DFT (r2SCAN) gives monoclinic BaCu8Mg2V6O26 [Pm] an E_hull of 19 meV per atom, an E_coh of 5.21 eV per atom and a crystal density of 4.46 g cm⁻³. DFT (PBEsol) predicts that a neutral Pt-on-Te antisite in PtSnTe [Pca21] (24-atom cell, from the pure elements) has a formation enthalpy of 1.97 eV. hybrid DFT (HSE06) predicts that interstitial O in orthorhombic LaTaO4 (remark: further charges may be stable; The perfect crystal gains by a distortion that a defect or a carrier set off in the larger supercell, so it is probably unstable at 0 K, and these numbers are for the undistorted form) has an E(2-/0) - E_VBM of 2.32 eV and an E_CBM - E(2-/0) of 2.64 eV. r2SCAN+rVV10 predicts that Ag2PbHgCl6 [R3] has a dNN(Hg–Cl) of 2.63 Å, a dNN(Ag–Cl) of 2.65 Å and a dNN(Pb–Cl) of 2.83 Å.